When Ca2FeAlPO3 (P4/nmm) is calculated with r2SCAN meta-GGA, the Vzz(Fe) is 1.16 ×10²¹ V/m², the Fe quadrupolar asymmetry parameter ηQ is 0.53 and the Al quadrupolar asymmetry parameter ηQ is 0.07.
When ThSnI6 (P-31c) is calculated with r2SCAN+rVV10, the Vzz(Th) is 0.24 ×10²¹ V/m², the Th quadrupolar asymmetry parameter ηQ is 0.00, the size of the Th NMR quadrupolar coupling CQ is 18.4 MHz, the highest zero-field quadrupole resonance frequency of the Th nuclei is 5.51 MHz, the Vzz(Sn) is 0.29 ×10²¹ V/m² and the Sn quadrupolar asymmetry parameter ηQ is 0.00.